Computed values

| compound | symmetry | functional | remark | result |
|---|---|---|---|---|
| Ta5GaSn2 | I4/mcm, tetragonal | r2SCAN | - | magnetic moment 0.00 μB per formula unit |
| Ba2GdCl7 | P21/c, monoclinic | r2SCAN+rVV10 | the magnetic order is undecided | net magnetic moment 7.0 μB per formula unit |
| LaAg3SnO5 | I4/mmm, tetragonal | r2SCAN+rVV10 | - | magnetic moment 0.00 μB/formula unit |
| CaLa3Te4 | Cmmm, orthorhombic | r2SCAN+rVV10 | - | total spin moment per formula unit 0.00 μB |
| KVF3 | P63/m, hexagonal | PBE | - | magnetic moment 0.00 μB/formula unit |
| ZrRhCu | Pnma, orthorhombic | r2SCAN | - | total spin moment 0.00 μB/formula unit |
| LiCo5Mn6Si12N24 | P1, triclinic | r2SCAN | - | net magnetic moment 14.00 μB/formula unit |
| Ba3Fe2SnO9 | P-3m1, trigonal | PBEsol+SOC | - | total spin moment 7.97 μB/formula unit |
| Pt2As3 | R-3c, rhombohedral | r2SCAN | - | total magnetic moment per formula unit 0.00 μB |
| CrFeTe2 | P-3m1 | PBE | another spin order may be lower | magnetic moment per formula unit 4.04 μB |
| Ta2SiO7 | C2/c | r2SCAN | - | total magnetic moment per formula unit 0.00 μB |
| Sr2Mn2OSe2F2 | I4/mmm | HSE06 | - | magnetic moment 0.00 μB/formula unit |